DFT results

half-Heusler ZrPdSn | r2SCAN (remark: signs depend on the cell's orientation) | Pockels coefficient (r41) 1.11 pm/V